With r2SCAN with HSE06 band edges, we obtain for the point defect V(O) in gamma-BiBO (site 4e at 0.19 0.53 0.32) (remark: further charges may be stable) a (2+/0) charge transition level above the VBM of 3.67 eV and a (2+/0) charge transition level below the CBM of 1.26 eV.

Calculations on AuAlO2 in P63/mmc (on the lattice of AuRhO2) with DFT (r2SCAN) yield a computed band gap Eg of 1.0 eV.

With DFT (r2SCAN), we obtain for Al5CsS8 in C2/m, no. 12 a formation energy per atom of -1.3 eV/atom.

With DFT (r2SCAN), we obtain for BaPd4Sn12 in Im-3 an ε′(633 nm) of -7.9 and an ε2 at 633 nm of 25.

With DFT (r2SCAN), we obtain for ZnPtPd4I in P4/mmm, no. 123 a total magnetic moment per atom of 0.0 Bohr magnetons per atom.

With hybrid DFT (HSE06), we obtain for Sn4Te2SeS in P2/m, no. 10 a bandgap calculated with spin–orbit coupling (SOC) of 0.06 eV.

With r2SCAN+rVV10, we obtain for Bi2Mg2Ca in P-3m1, no. 164 a F_vib(50 K) of 25 meV atom⁻¹, a F_vib(100 K) of 19 meV atom⁻¹, a F_vib(200 K) of -5 meV atom⁻¹, a F_vib(298 K) of -41 meV atom⁻¹, a F_vib(600 K) of -194 meV atom⁻¹ and a F_vib(1000 K) of -456 meV atom⁻¹.

With DFT (r2SCAN), we obtain for YPtZn in Pnma a reflectance (λ = 450 nm) of 48 %, a reflectance (λ = 550 nm) of 50 %, a reflectance (λ = 633 nm) of 55 % and a reflectance (λ = 650 nm) of 56 %.